Calculated properties

Sr₂IrZn₃Ga₄ in #115 | r²SCAN | Sr 4d projected DOS at the Fermi level (states/eV per Sr atom) 0.50 | Ir 5d projected DOS at the Fermi level (states/eV per Ir atom) 0.87 | Zn 3d projected DOS at the Fermi level (states/eV per Zn atom) 0.014 | Ga 4s projected DOS at the Fermi level (states/eV per Ga atom) 0.056 | Ga 4p projected DOS at the Fermi level (states/eV per Ga atom) 0.46
(010)-oriented MnFe surface in #74 | r²SCAN | surface energy per unit area 2.07 J/m2
Hg₄Se₃Te in #8 | PBEsol | lowest optical phonon frequency at Γ (imaginary shown as negative) 16.34 cm⁻¹
Cs₂NaCoCl₆ in #71 | r2SCAN+U+rVV10 | E_f -1.68 eV atom⁻¹
CoAuCuSn₃ in #164 | PET-OMat-S (machine-learned potential) | E_f -0.09 eV atom⁻¹
Ta₂Nb₅Pd₂ in #2 | r²SCAN | ε2^inter(3 eV) 18 | ε2^inter(5 eV) 13
HgBeTe2 in P-4m2 | r2SCAN+rVV10 | net magnetization 0.00 μB per atom
LaHfRh₂ in #63 | r²SCAN | ε2^inter(0.5 eV) 59 | ε2^inter(0.75 eV) 44 | ε2^inter(1 eV) 35 | ε2^inter(1.25 eV) 26 | ε2^inter(1.5 eV) 23 | ε2^inter(2 eV) 17
HfMnB₄ in #191 | r2SCAN+DMFT at 600 K with a fixed double counting | spectral weight on magnetic ions normalised to the total at the poorer edge of the DMFT energy gap, assigned 0 if there is no gap or a broad band sets it 0.00 %
CdTe, In_Cd-V_Cd complex | HSE06 | pair binding energy for p-type limit, EF = Ev (positive means attraction) 0.21 eV | pair binding energy for EF = Ev + Eg/2 (positive means attraction) 0.65 eV | pair binding energy for n-type limit, EF = Ec (positive means attraction) 0.65 eV | pair binding energy for neutral defects (positive means attraction) 1.29 eV
W₂MoTe₆ in #156 | r2SCAN+rVV10 | electric field gradient Vzz at Mo -7.00 ×10²¹ V/m² | EFG asymmetry parameter η at the Mo site 0.00 | magnitude of the Mo quadrupole coupling constant 3.73 MHz | highest ν_NQR(Mo) 1.12 MHz
Na₄SnCl₆ in #63 | r²SCAN | Sn 5s PDOS per atom integrated over occupied states 2.0 | Sn 5s-band center vs. VBM (occupied states) -4.26 eV | Sn 5p PDOS per atom integrated over occupied states 1.2 | Cl 3p PDOS per atom integrated over occupied states 5.7 | Cl 3p-band center vs. VBM (occupied states) -1.73 eV
MgRu₃B₄ in #63 | r²SCAN | resistivity–mean free path product along the worst axis 55.8 ×10⁻¹⁶ Ω m²
TaRu2 in Cmmm | HSE12 | B0 294 GPa
Zr₂Si/Si(111) stack, with interfacial H | r²SCAN | interfacial energy per unit area (γ_int) 0.59 J/m2
CuPt-ordered In₂AsP, Fe_In, 3a site at (0, 0, 0.5) | r2SCAN+rVV10 with HSE06 band edges | zero-phonon line energy E_ZPL for capture of a hole by the defect with charge -1 0.64 eV | Franck–Condon shift for hole capture at charge -1 0.07 eV | emission peak energy for radiative hole capture in charge state -1 0.57 eV | FWHM at room temperature of the luminescence from hole capture by a centre of charge -1 0.15 eV
NpO₂(SO₄) in #14 | r2SCAN+U | electric field gradient Vzz at S -0.68 ×10²¹ V/m² | EFG asymmetry parameter η at the S site 0.63 | magnitude of the S quadrupole coupling constant 1.14 MHz | highest ν_NQR(S) 0.609 MHz
NaAgNpBr₆ in #163 | r2SCAN+U | Ag 4d PDOS per atom integrated over occupied states 9.9 | Ag 4d-band center vs. VBM (occupied states) -1.77 eV | Np 6d PDOS per atom integrated over occupied states 2.2 | Np 5f PDOS per atom integrated over occupied states 3.8 | Np 5f-band center vs. VBM (occupied states) -1.29 eV | Br 4p PDOS per atom integrated over occupied states 5.4
Sr₂LaPt₉ in #166 | r²SCAN | Drude plasma frequency 3.31 eV | root-mean-square Fermi velocity 3.70 ×10⁵ m/s | figure of merit ρ0λ 18.1 ×10⁻¹⁶ Ω m² | plasma frequency along the direction where it is lowest 2.63 eV | maximum plasma energy ħω_p 3.60 eV | resistivity × MFP along the best axis 15.2 ×10⁻¹⁶ Ω m²
Fe₃Ir in #225 | r²SCAN | E_f -0.16 eV atom⁻¹
purple plague (AuAl₂), biaxial ε∥ = -0.5%, (111) plane | HSEsol+SOC (remark: without LO-TO splitting) | highest optical phonon frequency at Γ 275 cm⁻¹
YPdZn₂ in #63 | r²SCAN | average Bader volume per Y atom 15.8 Å^3 | average Bader volume per Pd atom 22.2 Å^3 | average Bader volume per Zn atom 17.3 Å^3
α-Li₅AlO₄, Oᵢ | r2SCAN with HSE06 band edges | FWHM at room temperature of the luminescence from hole capture by a centre of charge -1 0.91 eV
La₂Pt₄GaP₃ in #115 | HSE06 | theoretical band gap with SOC 0.00 eV